Al migration by the interstitial mechanism in InAlP2 (P-4m2) (charge: 3, path: the easiest that leads in all three directions) was studied in r²SCAN on a learned potential's paths, where its energy barrier for 3D migration equals 1.82 eV.
Within r²SCAN on a learned potential's paths, diffusion of interstitial calcium in γ-calcium orthogermanate (ion charge: 2, path: the easiest that leads in all three directions) is found to have an energy barrier for 3D migration of 1.41 eV.